{"compound": "LuZnGaC2", "space_group": "P3m1", "method": "r²SCAN+D4", "cell volume V [Å³]": 61.85, "number of atoms in the cell": 5}
{"compound": "cubic Li2NaAs", "space_group": "Fm-3m", "method": "PW91", "cell volume V (16 atoms) [Å³]": 267.8}
{"compound": "Ag7V8O24", "space_group": "Pm", "method": "r²SCAN", "cell volume V [Å³]": 491.8, "number of formula units Z": 1}
{"compound": "triclinic Cs4PdP2S8", "space_group": "P-1", "method": "r²SCAN+rVV10", "cell volume V [Å³]": 448.9, "number of atoms in the cell": 15}
{"compound": "triclinic BaMgAs2O7", "space_group": "P-1", "method": "r²SCAN+rVV10", "cell volume V (Z = 2) [Å³]": 311.5}
{"compound": "orthorhombic BaCa2F6", "space_group": "Immm", "method": "GGA-PBEsol", "cell volume V [Å³]": 273.9, "number of atoms in the cell": 18}
{"compound": "monoclinic K2AgIn3Se6", "space_group": "C2/c", "method": "SCAN", "cell volume V [Å³]": 2910, "number of atoms in the cell": 96}
{"compound": "monoclinic Cs2ZnGe3S8", "space_group": "P21/c", "method": "AM05", "cell volume V (Z = 4) [Å³]": 1692}
{"compound": "cubic Zr4C3O", "space_group": "Pm-3m", "method": "r²SCAN", "cell volume V (8 atoms) [Å³]": 102.2}
{"compound": "monoclinic Na2CoNiF6", "space_group": "C2", "method": "PBE+U", "cell volume V (20 atoms) [Å³]": 263.2, "volume per atom [Å³]": 13.16}
{"compound": "Mg4FeO5", "space_group": "C2/m", "method": "r²SCAN+U", "cell volume V [Å³]": 380.0, "number of atoms in the cell": 40, "volume per atom [Å³]": 9.500}
{"compound": "perovskite LaScO3", "method": "r²SCAN", "cell volume V [Å³]": 266.4, "number of atoms in the cell": 20}
{"compound": "rhombohedral FrRb2Ag3As2", "space_group": "R-3m", "method": "HSE", "cell volume V (hexagonal axes, Z = 3) [Å³]": 771.8}
{"compound": "rock-salt SrS", "space_group": "Fm-3m", "method": "PET-OMAD-S+D3(BJ) (machine-learned potential)", "cell volume V (8 atoms) [Å³]": 204.9}
{"compound": "monoclinic Ti3Ta2NbC6", "space_group": "P2/m", "method": "PET-OMAD-S (machine-learned potential)", "cell volume V (12 atoms) [Å³]": 125.2, "volume per atom [Å³]": 10.44}
{"compound": "tetragonal Mn2TeO6", "space_group": "P42/mnm", "method": "r²SCAN+U", "cell volume V [Å³]": 197.3, "number of atoms in the cell": 18}
{"compound": "monoclinic Mg2In3Bi4", "space_group": "C2/m", "method": "r²SCAN+rVV10", "cell volume V [Å³]": 517.3, "number of atoms in the cell": 18}
{"compound": "tetragonal AgAlTe2", "space_group": "P-4m2", "method": "PET-OMat-S+D3(BJ) (machine-learned potential)", "cell volume V (4 atoms) [Å³]": 120.3}
{"compound": "hexagonal RbAcTe2", "space_group": "P63/mmc", "method": "r²SCAN+D4+SOC", "cell volume V [Å³]": 347.5, "number of formula units Z": 2, "volume per atom [Å³]": 43.44}
{"compound": "orthorhombic Hf3Zr2TiAg6", "space_group": "Cmm2", "method": "DFT-LDA", "cell volume V (24 atoms) [Å³]": 430.2, "volume per atom [Å³]": 17.92}
{"compound": "orthorhombic PtRhB2", "space_group": "F222", "method": "GGA-PBEsol", "remark": "doubtful: it relaxed to a cell whose proportions differ from the given one's by over 8%", "cell volume V (16 atoms) [Å³]": 211.5}
{"compound": "tetragonal Mn2GeTe4", "space_group": "I-42m", "method": "r²SCAN", "remark": "doubtful: it relaxed to a cell whose proportions differ from the given one's by over 8%", "cell volume V (14 atoms) [Å³]": 464.3}
{"compound": "tetragonal Ti2WAl", "space_group": "P4/mmm", "method": "PET-OMAD-S (machine-learned potential)", "cell volume V [Å³]": 63.09, "number of formula units Z": 1}
{"compound": "hexagonal TiTaN2", "space_group": "P63/mmc", "method": "GGA-PBE", "cell volume V (8 atoms) [Å³]": 81.44}
{"compound": "MoSe2", "space_group": "R3m", "method": "HSE06+D3", "cell volume V (hexagonal axes, Z = 3) [Å³]": 169.4}
{"compound": "hexagonal FeTe", "space_group": "P63/mmc", "method": "optB86b-vdW", "cell volume V [Å³]": 71.88, "number of formula units Z": 2}
{"compound": "tetragonal Pb3O4", "space_group": "P42/mbc", "method": "MACE-MPA-0 (machine-learned potential)", "cell volume V [Å³]": 551.6, "number of atoms in the cell": 28}
{"compound": "tetragonal CsMgTlF4", "space_group": "I4mm", "method": "vdW-DF-cx", "cell volume V [Å³]": 248.4, "number of atoms in the cell": 14}
{"compound": "orthorhombic InGa2BP4", "space_group": "Amm2", "method": "GGA-PBEsol", "cell volume V (Z = 2) [Å³]": 305.1}
{"compound": "heazlewoodite (Ni3S2)", "method": "TM", "cell volume V (hexagonal axes, Z = 3) [Å³]": 194.1}
{"compound": "C12H4P2Se2", "space_group": "P-1", "method": "r²SCAN+D3(BJ)", "cell volume V (40 atoms) [Å³]": 576.9, "volume per atom [Å³]": 14.42}
{"compound": "Cd5HgS4Se2", "space_group": "P3m1", "method": "GGA-PBEsol", "cell volume V [Å³]": 313.0, "number of formula units Z": 1}